Calculated properties

CsCdBr3 (P63/mmc) was studied in r2SCAN and r2SCAN+rVV10, where its optical dielectric constant equals 3.31, its phonon contribution to the static permittivity equals 4.77, its real part of the refractive index equals 1.82, its birefringence equals 0.039, its R (below E$_g$) equals 0.084 and its clamped-ion polarisability equals 17.4 Å³ per formula unit. In experiments on it, the refractive index is 1.76 (hexagonal, at 1000 nm).
Within DFT (r2SCAN), rock-salt CdS (Fm-3m) is found to have an optical dielectric constant of 7.77, a phonon contribution to the static permittivity of 21.2, a real part of the refractive index of 2.79, a birefringence of 0.000, a R (below E$_g$) of 0.223 and a clamped-ion polarisability of 6.71 Å³ per formula unit. Measurements on CdS (P63mc) find an electronic permittivity of 5.2 and a refractive index of 2.5 (visible spectrum). Measurements on CdS (hexagonal, P63mc) find a size of the birefringence of 0.023 (at 589 nm).
Within DFT (r2SCAN), AlYS$_3$ (Pnma) is found to have an optical dielectric constant of 6.82, a phonon contribution to the static permittivity of 12.7, a real part of the refractive index of 2.61, a birefringence of 0.056, a R (below E$_g$) of 0.199 and a clamped-ion polarisability of 15.1 Å³ per formula unit.
Lu2Co(SO4)2(TeO3)2 (P-1) was studied in r2SCAN+U and HSE06, where its optical dielectric constant equals 3.07, its phonon contribution to the static permittivity equals 5.13, its real part of the refractive index equals 1.75, its birefringence equals 0.115, its R (below E$_g$) equals 0.075 and its clamped-ion polarisability equals 29.0 Å³ per formula unit.
VAlO$_3$ (P$\bar{1}$) was studied in hybrid DFT (HSE06), where its optical dielectric constant equals 4.21, its real part of the refractive index equals 2.05, its birefringence equals 0.130, its R (below E$_g$) equals 0.119 and its clamped-ion polarisability equals 5.76 Å³ per formula unit.
Na2MgSn (P63/mmc) was studied in DFT (r2SCAN), where its optical dielectric constant equals 14.9, its phonon contribution to the static permittivity equals 5.36, its real part of the refractive index equals 3.85, its birefringence equals 0.844, its R (below E$_g$) equals 0.346 and its clamped-ion polarisability equals 21.6 Å³ per formula unit.
Al$_5$Ho$_3$O$_{12}$ garnet was studied in DFT (r2SCAN), where its optical dielectric constant equals 3.40, its phonon contribution to the static permittivity equals 7.84, its real part of the refractive index equals 1.84, its birefringence equals 0.000, its R (below E$_g$) equals 0.088 and its clamped-ion polarisability equals 22.7 Å³ per formula unit. In the lab, it shows a refractive index of 1.863 (garnet, single crystal, at 589 nm).
Within r2SCAN+U and HSE06, KCo(HCO$_2$)$_3$ (P6$_3$22) is found to have an optical dielectric constant of 2.27, a phonon contribution to the static permittivity of 3.54, a real part of the refractive index of 1.51, a birefringence of 0.069, a R (below E$_g$) of 0.041 and a clamped-ion polarisability of 12.9 Å³ per formula unit.
Within hybrid DFT (HSE06), CaPd3Ti4O12 (Im-3) is found to have an optical dielectric constant of 6.69, a real part of the refractive index of 2.59, a birefringence of 0.000, a R (below E$_g$) of 0.196 and a clamped-ion polarisability of 32.9 Å³ per formula unit.
wurtzite ZnSe (P63mc) was studied in DFT (r2SCAN), where its optical dielectric constant equals 6.29, its phonon contribution to the static permittivity equals 2.96, its real part of the refractive index equals 2.51, its birefringence equals 0.023, its R (below E$_g$) equals 0.185 and its clamped-ion polarisability equals 6.94 Å³ per formula unit. Experimentally, ZnSe (F-43m) has a refractive index of 2.4 (mean value). Experimentally, ZnSe (phase not stated) has an electronic permittivity of 5.9 (optical dielectric constant).
Within hybrid DFT (HSE06), TbCuSO$_7$H$_3$ (Pnma) is found to have an optical dielectric constant of 2.80, a real part of the refractive index of 1.67, a birefringence of 0.045, a R (below E$_g$) of 0.064 and a clamped-ion polarisability of 12.3 Å³ per formula unit.
Lu2GeO5 (C2/c) was studied in hybrid DFT (HSE06), where its optical dielectric constant equals 3.35, its real part of the refractive index equals 1.83, its birefringence equals 0.026, its R (below E$_g$) equals 0.086 and its clamped-ion polarisability equals 11.3 Å³ per formula unit.